Calculated properties

Q: What does r²SCAN give for CuGeMg [P4/nmm, tetragonal]?
A: The density ρ is 5.45 g/cm^3, the energy relative to competing phases is 7 meV per atom, the E_coh per atom is 3.35 eV atom⁻¹ and the total DOS at the Fermi energy is 0.28 per eV per atom.

Q: What does PBEsol give for MgZn2O3 [P3m1] (+0.5% uniaxial strain along [0001])?
A: The C33 is 227.4 GPa, the C44 is 34.61 GPa, the total energy per atom referenced to zero strain is 0.081 meV per atom, the uniaxial stress σ (positive in tension) is 0.892 GPa, the Hill-averaged Poisson ratio is 0.363 and the polycrystalline longitudinal sound velocity is 6.343 km s⁻¹.

Q: What does PBE give for rock-salt BrRb?
A: The bulk modulus K is 12 GPa.
When it is measured, the bulk modulus is 13.2 GPa (ultrasonic).

Task: estimate the PBE result for Rb4MgHgTe4 [I222].
Answer: heat of formation -0.91 eV atom⁻¹

Task: estimate the PET-OMAD-S (machine-learned potential) result for AlAs3B2 [I-4m2, tetragonal].
Answer: G_VRH 62.06 GPa, polycrystalline Young's modulus (Hill) 155.5 GPa, C11 186.4 GPa, C12 43.72 GPa, C13 73.08 GPa and C33 195.4 GPa

Q: What does PBEsol give for a (10-10) slab of F3Lu [P-3m1, trigonal] (13.4 Å film)?
A: The mean nearest-neighbour distance is 2.167 Å, the separation of the film's two opposite outermost atomic planes is 12.15 Å and the min. internuclear distance is 2.127 Å.

Q: What does PBEsol give for BaCa2NP [Cc, monoclinic]?
A: The net magnetic moment μ is 0.00 μB per atom.

Task: estimate the r²SCAN result for YAuSb2 [P4/nmm].
Answer: net magnetic moment μ 0.00 μB per atom

Q: What does PBEsol give for CdF4Pd [P2_1/c, monoclinic]?
A: The frontier d-band width W is 1.07 eV, the largest transfer integral within the frontier d-band manifold is 0.187 eV and the on-site energy spread within the frontier d manifold is 0.01 eV.

Q: What does r2SCAN+rVV10 give for P4PdRu [P2_1, monoclinic]?
A: The static k value is 31.5.

Task: estimate the r2SCAN+U result for Ni2FeOF5 [Pca21].
Answer: maximum local magnetic moment 3.85 Bohr magnetons

Task: estimate the DD-RSH-CAM with spin-orbit coupling result for CaHfF6 [Fm-3m].
Answer: computed bandgap difference (lowest direct − fundamental, DD-RSH-CAM) 0.00 eV

Q: What does r2SCAN+rVV10 with independent particles and G0W0's gap, where absorption reaches 1 per μm give for Li2TiS3 [Fddd] (gap: G0W0, wavelength: 589, thickness: 500) (remark: 0.32 eV above the gap)?
A: The absorption onset (α = 1 μm⁻¹) is 2.04 eV.

Task: estimate the LDA result for AsLi2PZn2 [P-4m2, tetragonal] (1 + 1 superlattice).
Answer: heat of formation -0.54 eV atom⁻¹

Q: What does PBE give for HNaO [P2_12_12_1, orthorhombic]?
A: The heat of formation is -1.30 eV atom⁻¹.
As measured, HNaO (α, Cmcm) has a formation enthalpy of -426.6 kJ/mol (298 K).

Task: estimate the r²SCAN result for Ge4Pt4Sr [I4/m, tetragonal].
Answer: net magnetic moment μ 0.00 μB per atom

Task: estimate the PET-OMAD-S (machine-learned potential) result for La3Li [Pm-3m, cubic].
Answer: bulk modulus K 23 GPa

Q: What does PBE give for ClLuO [P4/nmm, tetragonal]?
A: The heat of formation is -2.97 eV atom⁻¹.
Measurements on ClLuO (phase not stated) find a formation enthalpy of -227 kcal/mol (298 K).

Task: estimate the RPBE result for HfZn2 [Fd-3m, cubic] (on the lattice of HfW2).
Answer: DOS near EF (about ±0.2 eV) 1.198 states/eV per atom

Q: What does LDA give for neutral antisite Si on the Mg sublattice (site 1 of 2) in GeMg4O8Si [P3m1, trigonal] (28-atom cell)?
A: The computed largest energy gap near the Fermi level is 1.808 eV and the computed energy gap between occupied and unoccupied states is 1.007 eV.

Task: estimate the PBE result for Co2Fe4Mn3Si3 [Imm2, orthorhombic].
Answer: maximum local magnetic moment 2.52 Bohr magnetons, saturation magnetisation μ_0M_s 0.98 T, absolute spin polarisation at the Fermi level 100 % and E(lowest non-FM order) − E(FM) 33 meV per magnetic atom

Task: estimate the rev-vdW-DF2 result for HfZrF8 [C2].
Answer: heat of formation -3.82 eV atom⁻¹

Q: What does PW91 give for In3Lu [Pm-3m, cubic]?
A: The DOS near EF (about ±0.2 eV) is 0.407 states/eV per atom.

Task: estimate the r2SCAN+rVV10 result for Cl9Cs3Mo2 [P-3m1, trigonal].
Answer: density ρ 3.82 g/cm^3 and E_coh per atom 3.66 eV atom⁻¹